Simulation summary

ordered In₀.₅Ga₀.₅P (space group P3m1)
functional: PBEsol
volume of the unit cell (4 atoms): 90.73 Å³

Na₂Ba₆BiSbO₁₂ (space group R3̄)
functional: SevenNet-l3i5 (machine-learned potential)
volume of the unit cell (hexagonal axes, Z = 3): 1165 Å³
volume per atom: 17.65 Å³

CaMoC₂ (space group P6₃/mmc)
functional: r²SCAN
volume of the unit cell: 104.3 Å³
number of atoms in the cell: 8
volume per atom: 13.04 Å³

GdTi₆Sn₄ (space group R3̄m)
functional: r²SCAN
volume of the unit cell (hexagonal axes): 671.2 Å³
number of atoms in the cell: 33
volume per atom: 20.34 Å³

LaPd₂Al (space group Pnma)
functional: r²SCAN
volume of the unit cell (16 atoms): 321.0 Å³

Ca2CuAlO3S (space group P4/nmm)
functional: r²SCAN
volume of the unit cell (Z = 2): 204.0 Å³

MgSc₄Ag₅ (space group P4/mmm)
functional: PET-OMat-S (machine-learned potential)
volume of the unit cell (Z = 1): 200.4 Å³

Ba₄Nd₄Cd₄HF (space group I4̄)
functional: r2SCAN+rVV10
volume of the unit cell: 899.9 Å³
number of atoms in the cell: 28

Ti3RuCN3 (space group P4mm)
functional: r²SCAN
volume of the unit cell (8 atoms): 77.99 Å³

AuMnSi (space group F4̄3m)
functional: PBE
volume of the unit cell (12 atoms): 215.8 Å³

Ge9Sn (space group I-4)
functional: GFN1-xTB (tight binding)
volume of the unit cell: 498.9 Å³
number of atoms in the cell: 20
volume per atom: 24.94 Å³

Cs₂Se₃ (space group Cmc2₁)
functional: PBEsol
volume of the unit cell (20 atoms): 719.7 Å³

HfTe (space group P6̄m2)
functional: r²SCAN
volume of the unit cell: 46.70 Å³
number of formula units Z: 1

Th₂As₃S (space group P2₁/m)
functional: r²SCAN
volume of the unit cell (Z = 2): 281.4 Å³

Sc₂AlN₃ (space group P2/m)
functional: optPBE-vdW
volume of the unit cell: 128.0 Å³
number of formula units Z: 2

Hf₅CN₄ (space group R3̄m)
functional: PET-MAD-S 1.6 (machine-learned potential)
volume of the unit cell (hexagonal axes): 354.5 Å³
number of formula units Z: 3